{"formula": "ScNbSi", "sg": "Pnma", "xc": "r2SCAN", "incompressibility [GPa]": 124}
{"formula": "hexagonal Ca-La-Pt-Sn compound CaLaPt₄Sn₂", "sg": "P-6m2, no. 187", "case": "119Sn Mössbauer spectroscopy", "xc": "r2SCAN", "isomer shift (IS) at the Sn site relative to CaSnO₃ or SnO₂ [mm/s]": 1.57, "electric quadrupole splitting at the tin nucleus [mm/s]": -1.17, "electric field gradient (EFG) Vzz at tin nuclei [×10²¹ V/m²]": 14.1, "Sn quadrupolar asymmetry parameter ηQ": 0.00}